Calculated properties

Compound; Symmetry; System; Method; Remark; E_form [eV/atom]
rhombohedral BaSrTl2I6; R3, No. 146; -; PET-OMat-S (machine-learned potential); -; -1.4
orthorhombic Hf3Ni4Ge4; Immm, No. 71; -; DFT-r2SCAN; -; -0.7
Gd3VO5(OH)3; P21/m; -; r2SCAN+U; -; -2.8
tetragonal DyLuCu2O2Se2; P4mm, No. 99; -; DFT-r2SCAN; -; -2.2
monoclinic ZnSiAsP; Cc, No. 9; spin polarisation off; DFT-r2SCAN; -; -0.3
hexagonal AgNb3S6; P6_3/mcm, No. 193; -; DFT-r2SCAN; -; -1.1
triclinic IBrCl2; P-1, No. 2; -; rVV10; -; -0.5
monoclinic Ni3GeS5; P2_1/m, No. 11; -; r2SCAN+rVV10; -; -0.4
Cs2PbHfSe4; P2/m; -; DFT-HSE06; -; -1.2
tetragonal Ag2GaBSe4; I-4, No. 82; -; PET-OMAD-S (machine-learned potential); -; -0.2
hexagonal W2Ti3C5; P-6m2, No. 187; -; r2SCAN+rVV10; -; -0.3
orthorhombic TaWCo6; Pmm2, No. 25; -; DFT-HSE06; doubtful: it includes the strain energy of another functional's geometry; 0.2
tetragonal TaNiIrZn; I-4m2, No. 119; -; DFT-r2SCAN; -; -0.5
MgNi2In2; P21/m; -; DFT-r2SCAN; -; -0.2
cubic Li2PtH6 (lithium hexahydridoplatinate(IV)); Fm-3m, No. 225; -; DFT-r2SCAN; -; -0.4
cubic SrLu2O4 (strontium lutetium oxide); Fd-3m, No. 227; -; DFT-r2SCAN; -; -3.6